Computed values

Within r²SCAN with HSE06 band edges, a H_i center in Ba4Ta2O9 [P6_3/m] (under the most favorable growth conditions for the defect) is found to have a formation energy in the +1 charge state with the Fermi level at the valence band maximum of -1.85 eV and a formation energy in the -1 charge state with the Fermi level at the valence band maximum of 5.02 eV. Within r²SCAN+U, Ba2Fe3O6(O2) [C2] is found to have a max. atomic moment of 3.70 μB, a magnetisation μ0M of 0.00 T and an energetic preference for ferromagnetism over the lowest-lying alternative ordering of -283 meV per magnetic atom. Within r²SCAN + SOC, MnIr2Pt [P4/mmm] is found to have a mL(Ir) with spins along the c direction of -0.037 μB and an orbital moment μL of Ir for spins parallel to the a axis of -0.044 μB. Within r²SCAN, VMn3Ga2C2 [P3m1] is found to have a fractional change in magnetic moment per fractional change in volume of 0.71 and an incompressibility K of 160 GPa. Within r²SCAN with HSE06 band edges, a H_i center in AgScS2 [P-3m1] is found to have an ε(1+/1-) − Ev of 1.36 eV and an Ec − ε(1+/1-) of 0.58 eV. Within HSE06, MgCdO2 [R-3m] (temperature: 300) is found to have a BTE-calculated κ_latt in the direction of easiest heat flow at 300 K (DFT-HSE06) of 8.21 W/(m·K), an average isotopically pure lattice thermal conductivity at 300 K (BTE, HSE06) of 8.13 W/(m·K), a fractional four-phonon scattering rate Γ4/Γ_tot of heat-carrying phonons at 300 K from the HSE06 Boltzmann transport equation (BTE) of 8.4 %, a cutoff MFP giving half of the total lattice thermal conductivity at 300 K by the BTE with the HSE06 hybrid functional of 18.6 nm, a BTE-calculated a-axis lattice thermal conductivity κL at T = 300 K at the HSE06 level of 8.21 W/(m·K) and a bb component of the lattice thermal conductivity tensor at 300 K (BTE with HSE06 force constants) of 8.21 W/(m·K). Within vdW-DF2, CsCuS6 [P-1] is found to have a ΔEf of -0.40 eV per atom. Nb5Ge4 [Pnma] was studied in PBEsol+DMFT at 600 K with a fixed double counting, where its spectral weight on magnetic ions normalised to the total at the poorer edge of the DMFT energy gap, assigned 0 if there is no gap or a broad band sets it equals 0.00 %. Within r²SCAN+rVV10, tetragonal HfGeO4(001)/rhombohedral Bi2Se3(0001) is found to have a work of separation per unit area of 0.32 J m⁻², a shortest film–substrate distance of 3.07 Å and an interface dipole potential step ΔV of 0.17 eV. ZrNbIn2 [P4/mmm] was studied in r²SCAN, where its bare conduction-electron plasma energy Ep equals 4.63 eV, its lowest of the three principal unscreened plasma energies equals 4.31 eV, its lowest plasmon excitation energy equals 14.48 eV, its solar absorptivity of the opaque material equals 45 %, its fraction of daylight transmitted by a 10-nm-thick film equals 31 % and its bandwidth of hyperbolic dispersion equals 0.00 eV. Within r²SCAN, Ba2TiNbS6 [R-3m] is found to have a per-atom electron population of the occupied Ba(5p) states of 6.0, an occupied Ba 5p band center relative to the valence band maximum of -13.20 eV, a per-atom electron population of the occupied Ti(3d) states of 2.7, a per-atom electron population of the occupied Nb(4d) states of 3.9, a per-atom electron population of the occupied S(3p) states of 4.9 and an occupied S 3p band center relative to the valence band maximum of -2.95 eV. NaCa2ScCl8 [P2/m] was studied in r²SCAN+rVV10, where its energy above the convex hull equals 23 meV/atom, its cohesive energy Ec equals 4.27 eV per atom and its D_calc equals 2.31 g/cm³. CaPb4Te5 [I4/mmm] was studied in HSE06, where its calculated energy gap equals 1.42 eV. Ca4SiO2 [C2/m] was studied in r²SCAN, where its mean atomic volume equals 19.1 Å³/atom. Within r²SCAN, Ni2ZnGa2 [P-3m1] is found to have a mean atoms-in-molecules (AIM) basin volume for Ni of 12.9 Å3, a mean atoms-in-molecules (AIM) basin volume for Zn of 12.4 Å3 and a mean atoms-in-molecules (AIM) basin volume for Ga of 14.6 Å3. single-layer phosphorene/In(101) was studied in r²SCAN+rVV10, where its unrelaxed work of adhesion equals 0.514 J m⁻², its monolayer–substrate separation equals 3.11 Å, its work function Φ of the contact equals 3.96 eV and its change in E_vac after adding the 2D layer equals 0.475 eV. Sr2PdGa [R3m] was studied in r²SCAN+rVV10, where its absolute value of eQV_zz/h at the gallium nucleus equals 32.7 MHz and its highest ν_NQR(Ga) equals 16.3 MHz. Within HSE06, Zn6S2SeTe3 [Cm] is found to have a mean interatomic distance between zinc and its 4 nearest neighbouring atoms of 2.529 Å. La3Ti3O8Se2 [P2_1/m] was studied in r²SCAN+U shifted to the HSE06 gap, where its calculated excess of the optical onset over the energy gap equals 0.11 eV, its optical absorption edge at 10 μm⁻¹ (direct transitions only) equals 3.86 eV, its direct absorption coefficient at 589 nm equals 4.9 per μm and its η_max of an ideal 0.5 μm thick solar cell (direct transitions only) equals 22.9 %. Eu(SH)Br [P6_3mc] was studied in HSE06, where its calculated energy gap equals 2.81 eV. Within r²SCAN+U and HSE06, FeInF6 [R-3] is found to have a static relative permittivity of 6.8. BaAg2Ga3 [Cmcm] was studied in r²SCAN, where its intraband plasma frequency equals 2.97 eV, its root-mean-square Fermi velocity equals 5.29 ×10⁵ m/s, its ρ0λ product equals 31.1 ×10⁻¹⁶ Ω m², its ωp,min equals 1.98 eV, its largest principal value of ωp equals 3.39 eV and its product of resistivity and electron mean free path along the most favourable axis equals 24.9 ×10⁻¹⁶ Ω m². InSbS2 [R3m] (+1.5% equibiaxial strain in (0001)) was studied in r²SCAN+rVV10, where its calculated minimum direct band gap equals 0.706 eV. chalcopyrite AuInTe2 was studied in r²SCAN+rVV10, where its D_calc equals 7.18 g/cm³, its decomposition energy (negative if stable) equals 41 meV/atom, its cohesive energy Ec equals 3.11 eV per atom and its N(EF) equals 0.00 per eV per atom. Within r²SCAN+U, VOF2 [P1] (remark: without LO-TO splitting) is found to have a top zone-centre optical mode of 964 cm-1. IrAuSb4 [P2_1/c] was studied in r²SCAN, where its average interband dielectric loss factor ε″ over the 800–2500 nm band equals 25. Within r²SCAN, Zr5PdBi3 [P6_3/mcm] is found to have a CIELAB lightness L* of 74, a CIE 1976 a* coordinate of 2, a b* (CIELAB color) of 3 and a CIELAB chroma of 3. Fd-3m YRh2(110) on Im-3m W(110) was studied in r²SCAN+rVV10, where its work of separation per unit area equals 4.80 J m⁻², its shortest film–substrate distance equals 2.41 Å and its work function difference (YRh2 minus W) equals -0.796 eV. Within r²SCAN, NbV4Mo3 [Pmmm] is found to have a mean atoms-in-molecules (AIM) basin volume for Nb of 16.8 Å3, a mean atoms-in-molecules (AIM) basin volume for V of 11.3 Å3 and a mean atoms-in-molecules (AIM) basin volume for Mo of 18.3 Å3. MgAl4O7 [C2/c] was studied in GW (G0W0 from r²SCAN), where its calculated minimum direct band gap equals 7.77 eV, its QP weight at the VBM equals 0.80 and its spectral weight of the quasiparticle peak at the CBM equals 0.87. Within r²SCAN, MgCuIn [Pnma] is found to have a per-atom electron population of the occupied Cu(3d) states of 9.8, a centroid of the occupied Cu 3d PDOS (EF = 0) of -3.48 eV, a per-atom electron population of the occupied In(5s) states of 1.5, a centroid of the occupied In 5s PDOS (EF = 0) of -5.74 eV, a per-atom electron population of the occupied In(5p) states of 3.0 and a centroid of the occupied In 5p PDOS (EF = 0) of -2.57 eV. Within PBEsol+SOC, Pt2Pd3Si4 [P3m1] is found to have a calculated energy gap of 0.00 eV.